Within r2SCAN+rVV10, C12H8CuN4O2 (P21) is found to have a rate of change of the band gap with pressure of -108 meV/GPa, a theoretical bandgap volume deformation potential αV of 1.48 eV, a theoretical aV (lowest direct gap) of 1.47 eV and a hydrostatic bulk modulus of 13.7 GPa. Within r2SCAN meta-GGA, Mg2PbZnS4 (Pm) is found to have a theoretical band gap of 1.36 eV. Within r2SCAN meta-GGA, NdCoSi (P4/nmm) is found to have a Drude plasma frequency of 2.28 eV, a Fermi velocity vF (rms) of 3.37 ×10⁵ m/s, a resistivity–mean free path product (ρλ) of 35.5 ×10⁻¹⁶ Ω m², a minimum plasma frequency of 1.67 eV, a maximum plasma frequency of 2.53 eV and a resistivity scaling figure of merit ρλ for the best axis of 29.6 ×10⁻¹⁶ Ω m². Within r2SCAN+rVV10, TbTe(100) on a GaAs(110) substrate is found to have a minimum distance across the interface d_min of 2.76 Å and an interface dipole potential of -0.98 eV. C on Al's site next to a vacancy of Al in α-Al2O3 (R-3c) was studied in HSE06 hybrid DFT (remark: the host may rearrange around C_Al–v_Al(-7); C_Al–v_Al(-7) may not be converged), where its μ_spin(q = -7) equals 1 Bohr magnetons. Within r2SCAN meta-GGA, Ta2NbRh (P4/mmm) is found to have a resistivity–mean free path product along the worst axis of 13.4 ×10⁻¹⁶ Ω m². La2IrIn (Cmcm) was studied in r2SCAN meta-GGA, where its ε2^inter(0.5 eV) equals 63, its ε2^inter(0.75 eV) equals 42, its ε2^inter(1 eV) equals 31, its ε2^inter(1.25 eV) equals 25, its ε2^inter(1.5 eV) equals 18 and its ε2^inter(2 eV) equals 12. Within spin-polarised G0W0@r2SCAN (with r2SCAN+U's spin-orbit coupling added), VB2O4 (C2/c) (start: r²SCAN) is found to have a r2SCAN+G0W0 band gap with SOC of 4.61 eV, an exchange splitting of the conduction band edge from G0W0 on top of r2SCAN including spin-orbit coupling of 0.00 eV and a r2SCAN+G0W0+SOC separation between the conduction band edge and the lowest unoccupied d state of 0.00 eV. KTlO2 (R-3m) was studied in G0W0 with spin-orbit coupling, where its theoretical band gap equals 2.19 eV. Within r2SCAN meta-GGA, a magnesium dopant on a hafnium site neighboring an aluminum dopant on a hafnium site in o-hafnium oxide (Pca21) is found to have a metastable triple acceptor level (2−/3−) above Ev of 0.86 eV. Cd2GeSiN4 (I-4) was studied in r2SCAN+D3(BJ)-ATM, where its lowest zone-center optical phonon frequency (negative if imaginary) equals 123.5 1/cm, its mean electronic dielectric constant ε∞ equals 5.655, its static refractive index n(0) averaged over directions equals 2.378 and its ne − no equals -0.048. Within HSE06 + spin-orbit coupling, tetragonal TlS (I4/mcm) is found to have a Seebeck coefficient S of the undoped material at 600 K of -235 uV/K and a Seebeck coefficient S of the undoped material at 900 K of -168 uV/K. LiPbUS4 (Imma) was studied in r2SCAN meta-GGA, where its energy above the convex hull equals 51 meV atom⁻¹, its E_coh equals 4.38 eV/atom, its density ρ equals 5.64 g cm⁻³ and its ΔEf with SOC equals -1.255 eV/atom. Within r2SCAN+rVV10 with HSE06 band edges, an aluminum dopant on a silicon site in Cu2CdSiTe2Se2 (Fmm2) is found to have an acceptor level (0/−) above Ev of 0.04 eV and an acceptor level (0/−) below Ec of 1.14 eV. KZrF5·H2O (P21/c) was studied in r2SCAN meta-GGA, where its NN O–H separation equals 0.97 Å, its NN H–F separation equals 1.61 Å, its NN Zr–F separation equals 2.00 Å and its NN K–F separation equals 2.60 Å. A neutral niobium-on-hafnium antisite (site 1 of 2) in Hf2NbCr2C5 (R3m) (supercell size: 40 atoms) was studied in DFT (PBEsol) (remark: doubtful), where its density of states N(E) averaged over approximately EF ± 0.4 eV equals 0.448 states/eV per atom, its DOS spin polarization near EF equals -4.09 % and its largest local spin magnetic moment μ_spin equals 1.452 Bohr magnetons.